an independent-particle absorption spectrum (r2SCAN, shifted to HSE06's gap) run on In3AlP4 (I-42m), gap: HSE06, wavelength: 589, thickness: 500 finished: calculated absorption onset offset E_onset − Eg = 0.05 eV, n at 589 nm = 3.27, birefringence Δn at 589 nm = 0.034
an independent-particle absorption spectrum (r2SCAN, shifted to HSE06's gap) run on Mg3ZnS4 (P-43m, #215) finished: calculated absorption onset offset E_onset − Eg = 0.02 eV, birefringence Δn at 589 nm = 0.000, n at 589 nm = 2.10
r2SCAN+U run on TiVO3 (R-3, #148) finished: calculated absorption onset offset E_onset − Eg = 0.20 eV, birefringence Δn at 589 nm = 1.290, n at 589 nm = 1.84